First-principles data

Rh₂ZrHfAs₂ (No. 160) was studied in r²SCAN, where its theoretical bandgap equals 1.17 eV.
Within r²SCAN, Ga₆InSr₁₂ (No. 204) is found to have a density ρ of 3.72 g/cm3.
DyHBr₂ (No. 160) was studied in HSE (remark: 4f levels left out), where its theoretical bandgap equals 4.64 eV.
La2BiSe (R-3m) was studied in r²SCAN+rVV10, where its theoretical band gap including spin-orbit coupling equals 0.00 eV.
CdCu₂PbTe₃Se (No. 8) was studied in Boltzmann equation in r²SCAN+rVV10 (remark: without scattering by electrons; metallic, and in good metals electrons carry most of the heat; the lattice part leaves out scattering by electrons, so may be too high), where its r2SCAN Boltzmann-transport lattice thermal conductivity anisotropy (highest/lowest direction) at 300 K equals 1.43, its 300 K lattice thermal conductivity (LTC) in the lowest-κ direction from r2SCAN Boltzmann transport calculations equals 2.69 W/mK and its Tr(κ_L)/3 at 300 K from DFT (r2SCAN) and the Boltzmann transport equation equals 3.43 W/mK.
In₄GeS₃ (No. 59) was studied in r²SCAN+rVV10, where its ΔH_f equals -0.41 eV per atom.
hexagonal MoP (+2.4% [11̄00] uniaxial strain, lateral dimensions fixed) was studied in DFT-LDA, where its lowest ω_opt(Γ) (< 0 if imaginary) equals 397.0 cm-1.
Sc4Zr3O12 (P1) was studied in r²SCAN, where its frequency of the strongest IR mode equals 370 cm-1, its infrared intensity I_IR of the strongest IR-active phonon equals 1683 km/mol, its IR intensity summed over all modes equals 22645 km/mol and its wavenumber of the highest-lying longitudinal polar phonon equals 760 cm-1.
In₃ScS₆ (No. 141) was studied in HSE, where its theoretical lowest direct bandgap equals 1.88 eV, its theoretical band gap including spin-orbit coupling equals 1.80 eV, its density ρ equals 4.08 g/cm3 and its decomposition energy ΔE_d (compound minus competing phases) equals 20 meV atom⁻¹.
Within PBEsol+DMFT, MnB₄ (No. 58) (uniaxial strain ∥ [001]: -1.5%) is found to have a max. long-lived d moment (PM state) of 0.412 μB, a highest instantaneous on-site magnetic moment of the d electrons of 1.782 μB and a quasiparticle mass renormalization of 1.739.
Na2RaSn (Pmmn) was studied in r²SCAN, where its DOS at the Fermi level equals 0.025 per eV per atom.
AlSc₃GaN₅ (No. 1) was studied in HSE, where its theoretical bandgap equals 3.97 eV.
SnZn₂Se₄ (No. 121) was studied in r²SCAN and r²SCAN+rVV10, where its ε_∞ equals 7.13, its lattice contribution to the permittivity ε_latt equals 2.84, its real part of the refractive index equals 2.67, its optical birefringence equals 0.040, its normal-incidence reflectance below the band gap equals 0.207 and its electronic polarizability equals 28.3 Å³ per formula unit.
Within r²SCAN, LaRh6Si4 (P-6m2) is found to have an electron-phonon interaction constant λ_el-ph of 0.22, a relative contribution of the three lowest phonon branches to λ of 14 %, a superconducting T_c of 0.00 K, an anisotropic superconducting transition temperature of 0.00 K, a phonon-enhanced Sommerfeld coefficient of 9.8 mJ/(K² mol of formula units) and a spin-summed Fermi-level DOS of 0.31 per eV per atom.
Within r²SCAN, ReY₂C₂ (No. 62) is found to have a ΔH_f of -0.55 eV per atom.
Within r²SCAN, Cr₂ScMnSe₆ (No. 146) is found to have a shear elastic modulus of 29.6 GPa, a tensile modulus of 78.4 GPa, a Poisson ratio (ν) of 0.32, a density ρ of 5.27 g/cm3, a bulk modulus (K) of 73.5 GPa and a universal anisotropic index of 0.42.
HfY₃N₄ (No. 65) was studied in r²SCAN, where its vib. free energy (50 K) equals 58 meV atom⁻¹, its vib. free energy (100 K) equals 56 meV atom⁻¹, its vib. free energy (200 K) equals 47 meV atom⁻¹, its vib. free energy (298 K) equals 29 meV atom⁻¹, its vib. free energy (600 K) equals -62 meV atom⁻¹ and its vib. free energy (1000 K) equals -240 meV atom⁻¹.
FrPd2S3 (R-3m) was studied in r²SCAN+rVV10, where its ΔE_hull equals 4 meV atom⁻¹, its density ρ equals 5.79 g/cm3 and its DFT+SOC formation energy equals -0.734 eV per atom.
VTiTlCl₆ (No. 15) was studied in r²SCAN+U+rVV10, where its ΔE to next VB (same spin) equals 0.00 eV.
Within r²SCAN, the neutral Ba vacancy (VBa) in Co₂BaGe₂ (No. 139) (Ba-rich growth conditions) is found to have a defect formation energy of 3.64 eV.
scheelite-type HfGeO₄ was studied in r²SCAN+rVV10 with HSE06's edges, where its electron injection barrier Φ_e from the aluminum (111) electrode (r2SCAN+rVV10, band edges from HSE06) equals 1.79 eV and its r2SCAN+rVV10 Schottky barrier (E_F − E_VBM) against Al(111) using HSE06 band edges equals 4.46 eV.
Fd-3m MgCu2(100) on I4/mmm TiAl3(001) was studied in r²SCAN+rVV10, where its interface separation energy equals 2.92 J m-2, its shortest film–substrate distance equals 2.35 Å and its contact potential across the interface equals -0.01 eV.
Within HSE, CaSrSiO₄ (No. 63) (remark: doubtful) is found to have a directional harmonic mean hole mass ⟨1/m_h*⟩⁻¹ of 1.057 mₑ.
Within GW (G0W0 from PBEsol), C₈H₁₀N₂ (No. 14) (at 8 gigapascals) is found to have a theoretical min. direct gap of 8.057 eV.
MnAg₂GeSe₄ (No. 31) was studied in r²SCAN+rVV10, where its mean Bader effective charge Q_B of Ag equals 0.33 e, its mean Bader effective charge Q_B of Mn equals 1.13 e, its mean Bader effective charge Q_B of Ge equals 1.05 e and its mean Bader effective charge Q_B of Se equals -0.71 e.
Within r²SCAN, Ag2CuSnS4 (I-4) is found to have an elastic tensor component C11 of 78.5 GPa, an elastic tensor component C12 of 61.9 GPa, an elastic tensor component C13 of 58.7 GPa, an elastic tensor component C33 of 75.4 GPa, an elastic tensor component C44 of 23.0 GPa and an elastic tensor component C66 of 26.6 GPa.
VMgCsO₄ (No. 11) was studied in r²SCAN, where its m_h* along b equals 1.3 mₑ and its hole effective mass m_h* normal to the (001) plane equals 16 mₑ.
NiY₆Te₅ (No. 12) was studied in r²SCAN+rVV10, where its product of resistivity and electron mean free path along the least favourable axis equals 91.6 ×10⁻¹⁶ Ω m².
Within r²SCAN, Pd₅LaP (No. 123) is found to have a real part of the dielectric function at 633 nm of 7.0 and an imaginary permittivity ε″ at 633 nm of 21.
Rh₂CrMo (No. 139) was studied in r²SCAN, where its net magnetization equals 0.00 μB/atom.
NiIrSi2 (Pmc21) was studied in r²SCAN, where its 3d orbital population per Ni atom (occupied states) equals 8.9, its occupied Ni 3d band centre relative to E_F equals -2.74 eV, its 5d orbital population per Ir atom (occupied states) equals 8.1, its occupied Ir 5d band centre relative to E_F equals -3.76 eV, its 3p orbital population per Si atom (occupied states) equals 2.8 and its occupied Si 3p band centre relative to E_F equals -4.69 eV.
Within the study of a defect in HSE06 (with r²SCAN+rVV10's lattice and size correction), a F substitutional on O (FO) in Bi₂I₄O₁₃ (No. 19) is found to have a HSE06 defect acceptor level above the VBM of 2.26 eV, a HSE06 depth of the defect's deepest level from the nearer band edge of 2.22 eV and a dopant donor level below the CBM (HSE06) of 2.22 eV.